Simulation summary

We ran r²SCAN on Al$_{12}$FeMn (Amm2, orthorhombic) and found that its volume of the conventional unit cell is 416.1 Å³, its number of formula units Z is 2 and its volume per atom is 14.86 Å³.